Computed values

We ran r²SCAN+rVV10 on TiTc(110) (Pm-3m) deposited on molybdenum(110) (Im-3m), coincidence cell 2 and found that its work of separation is 5.73 J/m², its shortest distance across is 2.61 Å and its contact potential is -0.103 eV.
When ruthenium(0001) (P6_3/mmc) deposited on Ca3PN(110) (Pm-3m) is calculated with r²SCAN+rVV10 (remark: this method failed a lab check: work of separation), the work of separation is 1.25 J/m².